[hybrid DFT (HSE06)] Mg1 O6 Si2 Sr1 (C2/c, monoclinic): theoretical band-gap energy = 6.22 eV
[PET-MAD-S 1.6 (machine-learned potential)] Ba1 Ca1 F4 (Cmcm, orthorhombic): lowest Γ-point phonon frequency excluding acoustic modes (imaginary reported as negative) = -63.97 1/cm
[DFT (r2SCAN)] Pt1 Sr1 Zn2 (R-3m, rhombohedral): Drude plasma energy ħΩ_p = 5.36 eV, Fermi velocity v_F (rms) = 7.35 ×10⁵ m/s, λ × ρ_0 = 14.1 ×10⁻¹⁶ Ω m², lowest free-carrier plasma energy = 2.63 eV, maximum plasma frequency = 6.30 eV, ρλ product along the best axis = 10.7 ×10⁻¹⁶ Ω m²
[hybrid DFT (HSE06)] LiFeF6 (R-3), +1.8% shear strain between [0001] and [11-20]: lowest Γ-point phonon frequency excluding acoustic modes (imaginary reported as negative) = 70.05 1/cm
[DFT (r2SCAN)] LiAg3Ir2O6 (C2/m): rms displacement of Li along the a axis at 298 K = 0.127 Å, rms displacement of Li along the b axis at 298 K = 0.126 Å, √⟨u_c²⟩ of Li at 298 K = 0.175 Å, rms displacement of Ag along the a axis at 298 K = 0.116 Å, rms displacement of Ag along the b axis at 298 K = 0.115 Å, √⟨u_c²⟩ of Ag at 298 K = 0.088 Å
[r2SCAN+rVV10] MgHg3Se4 (I-42m): theoretical minimum direct energy gap = 0.30 eV
[DFT (r2SCAN)] BaMg3Ag2 (P6/mmm), (11-20) surface: surface energy σ = 0.70 J m-2
[DFT-PBEsol] Mo2Si3C5 (R3m): lowest Γ-point phonon frequency excluding acoustic modes (imaginary reported as negative) = 70.29 1/cm
[DFT (r2SCAN)] a-Si36.36O45.45N18.18, Sn_Si, site-to-site average (remark: the same calculation in HSE06 failed its lab check in oxides; a learned potential made the glass): (+/0) charge transition level above the VBM = -0.35 eV, (0/-) charge transition level above the VBM = 2.69 eV, (-/2-) charge transition level above the VBM = 2.55 eV, (0/2-) charge transition level above the VBM = 2.62 eV
[r2SCAN+D3(BJ)-ATM] Sc5 Si1 Te4 (100) surface (I4/m, tetragonal), 4.5 Å thick layer: D(E) averaged from about 0.2 eV below to about 0.2 eV above E_F = 0.678 states/eV per atom
[DFT (r2SCAN)] Ca1 Ge1 Li2 Se4 (I-42m, tetragonal): DOS effective mass m_d* of the conduction band = 0.39 m0, N_c at 300 K = 6.2e+18 per cm³, energy distance from the lowest conduction band to the next = 2.16 eV, hole mass = 0.65 m0, m*_DOS,h = 0.68 m0, effective density of states in the valence band at 300 K = 1.4e+19 per cm³
[DFT (r2SCAN)] MgPt2Au8 (C2/m): Fermi-level density of states g(E_F) in the presence of SOC = 0.35 per eV per atom
[DFT-PBEsol] Ge1 Hf2 O8 Sn1 (Cmmm, orthorhombic): harmonic mean of the directional hole effective masses = 1.721 m0, Voigt–Reuss–Hill shear modulus = 106.1 GPa, E_Hill = 273.8 GPa, isotropic Poisson ratio (VRH) = 0.290, polycrystalline longitudinal elastic wave velocity v_l = 6.662 km/s
[DFT (r2SCAN)] Sr2GeO4 (Pnma): average net Bader charge per Sr atom = 1.64 e, average net Bader charge per Ge atom = 2.36 e, average net Bader charge per O atom = -1.41 e
[DFT (r2SCAN)] Cu2 Ga1 Ni9 (P4/mmm, tetragonal): absorption cross section per unit volume of a small sphere in water from 400 to 700 nm = 18 μm²/μm³, absorption cross section per unit volume of a small sphere in water from 700 to 1350 nm = 3.7 μm²/μm³
[r2SCAN+rVV10 shifted to the HSE06 gap] C10H8BrNO2 (P-1, triclinic): refractive index n for 589 nm light polarised at 53° to the c axis = 1.60, index of refraction at 589 nm along a principal axis tilted 20° from b = 1.90, n (λ = 589 nm, E at 38° to a) = 2.08
[DFT (r2SCAN)] Au5 Pd5 Pt2 (C2/m, monoclinic): Drude plasma energy ħΩ_p = 5.13 eV, Fermi velocity v_F (rms) = 4.24 ×10⁵ m/s, λ × ρ_0 = 9.91 ×10⁻¹⁶ Ω m², lowest free-carrier plasma energy = 4.63 eV, maximum plasma frequency = 5.52 eV, ρλ product along the best axis = 8.54 ×10⁻¹⁶ Ω m²
[DFT (r2SCAN)] Al1 Ca1 Ir2 Y1 (Imm2, orthorhombic): ε_2^inter(3 eV) = 12, ε_2^inter(5 eV) = 5.7
[r2SCAN+U] B2 Bi1 Mn1 O6 (P-1, triclinic): DOS effective mass m_d* of the conduction band = 2.5 m0, N_c at 300 K = 1e+20 per cm³, separation between the lowest conduction band and the next one of the same spin = 1.98 eV, hole mass = 1.6 m0, m*_DOS,h = 1.9 m0, effective density of states in the valence band at 300 K = 6.8e+19 per cm³
[AFQMC on cohesion (with the RPA's size correction)] CaSiN2 (Cmce): cohesive energy from auxiliary-field quantum Monte Carlo = 5.415 eV/atom, fraction of the cohesive energy due to electron correlation = 39 %
[r2SCAN+rVV10] rhombohedral RbNdO2(10-14)/monoclinic Bi2Se3O10(100) stack: work of separation (WoS) = 1.05 J m-2, smallest cross-interface atomic separation = 1.77 Å, potential step due to the interface dipole = -3.44 eV
[hybrid DFT (HSE06)] TlSe-type InGaTe2, Sb_Ga, 1/8 substitution: theoretical width of the largest electronic gap close to E_F = 0.266 eV, theoretical gap between the highest occupied and lowest unoccupied levels = 0.266 eV
[DFT (r2SCAN)] Hg1 Mg2 S3 (Cmc2_1, orthorhombic): electronic contribution to the dielectric constant from r2SCAN = 4.79
[r2SCAN+rVV10] La4AsS3 (I4/mmm): theoretical band-gap energy = 0.00 eV
[DFT (r2SCAN)] Al6 Sc2 Zr1 (P6/mmm, hexagonal) (remark: metallic, and in good metals electrons carry most of the heat): Wiedemann–Franz electronic thermal conductivity at 300 K = 51 W/(m·K), B/G = 1.26, longitudinal wave velocity = 7.61 km/s, shear sound velocity = 4.73 km/s, average sound velocity = 5.21 km/s, Debye temp. = 591 K, κ_L,min = 1.4 W/(m·K)
[r2SCAN+rVV10] Bi2 Ca2 Se5 (P-3m1, trigonal): bulk modulus K = 38 GPa
[DFT (r2SCAN)] Cu3 Pd2 Pt2 (C2/m, monoclinic): absorption cross section per unit volume of a small sphere in water from 400 to 700 nm = 17 μm²/μm³, absorption cross section per unit volume of a small sphere in water from 700 to 1350 nm = 3.3 μm²/μm³
[DFT (r2SCAN)] Hf1 Mo1 Zn4 (F-43m, cubic): E_form = -0.20 eV/atom
[r2SCAN+U] Mn3O4 (I41/amd), at 600 K: κ_lat = 6.4 W/(m·K), isotopically pure κ_ph = 6.4 W/(m·K), polycrystalline lattice thermal conductivity (100 nm grain size) = 5.0 W/(m·K), thermal diffusivity α (lattice only) = 1.9 mm²/s, volumetric heat capacity at constant volume = 3.41 MJ/(m³ K), heat-capacity-weighted anharmonic phonon linewidth as a percentage of frequency = 3.4
[r2SCAN+U+rVV10] CdCl2-type CoCl2 (R-3m): largest local spin moment inside an integration sphere = 2.67 Bohr magnetons; vs experiment: ordered moment = 3.1 μB (rhombohedral, for Co, neutron diffraction)
[HSE06+SOC] junction between AlAs0.125P0.8125Sb0.0625 and Ge, pseudomorphic on GaAs(110): E_v(AlAs0.125P0.8125Sb0.0625) - E_v(Ge) = -1.326 eV, theoretical band gap E_g of AlAs0.125P0.8125Sb0.0625 = 1.815 eV, theoretical band gap E_g of Ge = 0.711 eV
[PET-MAD-S 1.6 (machine-learned potential)] Mg1 O2 Zn1 (C2/m, monoclinic), -1.5% (001) biaxial strain: atomic volume = 9.3 Å^3/atom